{"formula": "Ti2NbZnN", "sg": "P4/mmm", "xc": "r²SCAN", "reflectance (450 nm) [%]": 54, "reflectance (550 nm) [%]": 55, "reflectance (633 nm) [%]": 55, "reflectance (650 nm) [%]": 55}
{"formula": "TiCo", "sg": "Pm-3m", "case": "-1% isotropic strain within the (110) plane", "xc": "GGA-PBEsol", "density [g/cm³]": 7.044, "mean distance to the nearest neighbour [Å]": 2.521, "shortest distance from Co to its first shell of neighbours [Å]": 2.521, "longest distance from Co to its first shell of neighbours [Å]": 2.556, "strain normal to the (110) plane [%]": 1.083}
{"formula": "LaCrGeO5", "sg": "Pbam", "xc": "r2SCAN+U", "largest spin moment within a sphere [μB]": 2.40, "best other order less best altermagnet [meV per magnetic atom]": -42}
{"formula": "cubic ZrO2", "sg": "Fm-3m", "xc": "r²SCAN", "highest polar longitudinal frequency [cm-1]": 665, "lab value": "zone-centre LO phonon 680 cm⁻¹ (fluorite)"}